DFT results

ZrSeS (P3m1), temperature: 300, bands: hse06, carriers: electrons, doping: 19 / perturbation theory (r²SCAN) / ion-clamped dielectric constant passed to AMSET 9.5